Ba5CuC2O2 in Cmcm by r²SCAN => density 4.38 g cm⁻³, decomposition energy (negative if stable) 131 meV atom⁻¹, cohesive energy (E_coh) 4.53 eV per atom, electronic density of states at the Fermi level N(EF) 0.09 per eV per atom
IrRhBaO₆ in #149, 600 K by r²SCAN => lattice contribution to the thermal conductivity 2.2 W/(m·K), κ_lat without phonon-isotope scattering 2.2 W/(m·K), phonon thermal conductivity κph in grains of size 100 nm 2.0 W/(m·K), lattice contribution to the thermal diffusivity 0.85 mm²/s, constant-volume heat capacity 2.58 MJ/(m³ K), heat-capacity-weighted anharmonic phonon linewidth as a percentage of frequency 4.0
Ag₄HfSc₅ in #123 by r²SCAN => CIE 1976 lightness 71, CIELAB a* 7, CIE b* -1, CIELAB chroma C* 7
CaPuO4 in R-3m by r²SCAN => conduction-band effective mass 7.80 m_e
RhNiSe₄ in #10 by r2SCAN+rVV10 => average partial charge on nickel by Bader partitioning 0.48 e, average partial charge on rhodium by Bader partitioning 0.31 e, average partial charge on selenium by Bader partitioning -0.20 e
C₂H₂N₁₀Rb₂ in #14 by HSE => calculated minimum direct energy gap 5.67 eV, calculated energy gap including spin-orbit interaction 5.63 eV
In₂BaSe₂S₂ in #66, 300 K by r2SCAN+rVV10 => upper cut-off frequency enclosing 50% of the integrated spectral thermal conductivity κ(ω) 30 cm^-1, upper cut-off frequency enclosing 90% of the integrated spectral thermal conductivity κ(ω) 83 cm^-1
hexagonal lanthanum hydroxide in #176, conduction electrons by HSE06 + spin-orbit coupling => maximum S²σ/τ at 300 K 3.2 ×10¹⁰ W/(m K² s), maximum S²σ/τ at 600 K 8.4 ×10¹⁰ W/(m K² s), maximum S²σ/τ at 900 K 14 ×10¹⁰ W/(m K² s)
Mg3Sb2 in P-3m1, Sb vacancy by r2SCAN+rVV10 with HSE06 band edges (remark: further charges may be stable) => (0/+) donor level above the valence band 0.62 eV, (0/+) donor level below the conduction band 0.00 eV
Sn₂Ba₃N₂ (3 0 -1) in #11 by r²SCAN => electron work function 2.7 eV
IrNiB in #43 by r²SCAN => PDOS(EF) of nickel 3d orbitals per eV per atom of Ni 1.01, PDOS(EF) of iridium 5d orbitals per eV per atom of Ir 0.48, PDOS(EF) of boron 2p orbitals per eV per atom of B 0.088
CoPtGa2 in P4/mmm by r²SCAN => Ga quadrupolar coupling constant CQ (absolute value) 1.65 MHz, position of the highest-frequency peak in the gallium NQR spectrum 0.824 MHz
RuSbO₄ in #109, 600 K by r²SCAN => cubic force at classical thermal amplitudes (% of harmonic) 18, 4ph percentage of the scattering rate of heat-carrying modes 6, wave-like tunneling share of κL in percent 4
Ta on 6H-SiC(000-1) by r2SCAN with HSE06 band edges (remark: this method failed its lab check) => n-SBH 0.39 eV, p-SBH 2.52 eV [expt.: Ta on SiC (4H): Schottky barrier for electrons 1.1 eV (film, (0001) face, n-type, I-V)]
Mn₂KCs₃Br₉ in #164 by HSE => calculated band gap Eg 0.0 eV
SnIr₂Ca₂ in #15 by r²SCAN => interband part of Im ε(ω) at a photon energy of 0.5 eV 30, interband part of Im ε(ω) at a photon energy of 0.75 eV 26, interband part of Im ε(ω) at a photon energy of 1 eV 26, interband part of Im ε(ω) at a photon energy of 1.25 eV 20, interband part of Im ε(ω) at a photon energy of 1.5 eV 17, interband part of Im ε(ω) at a photon energy of 2 eV 14